DFT results

crystal & symmetry & functional & result \\
\hline
ordered In0.5Ga0.5N & R3m, #160 & MACE-MPA-0 (machine-learned potential) & volume of the conventional unit cell (hexagonal axes, 12 atoms) 166.2 Å³ \\
Ba2AlPS2 & Pnma & HSE06 hybrid DFT & unit cell volume (Z = 4) 653.3 Å³ \\
TlCrSeO6 & P312, #149 & r2SCAN meta-GGA & volume of the conventional unit cell (Z = 1) 101.7 Å³ \\
Ga2GeBi & I-42d, #122 & SevenNet-l3i5 (machine-learned potential) & unit cell volume 432.5 Å³; number of formula units Z 4; volume per atom 27.03 Å³ \\
TiIrSn & Pnma, #62 & r2SCAN meta-GGA & volume of the unit cell 214.9 Å³; number of atoms in the cell 12 \\
ditantalum boride & I4/mcm, #140 & DFT (PBEsol) & unit-cell volume 160.6 Å³; number of atoms in the cell 12 \\
MgPd5 & Cmmm, #65 & DFT-LDA & unit cell volume (Z = 2) 172.1 Å³; volume per atom 14.34 Å³ \\
Cu2In2Se2TeS & P1 & PET-OMAD-S (machine-learned potential) & conventional cell volume 195.9 Å³; number of formula units Z 1 \\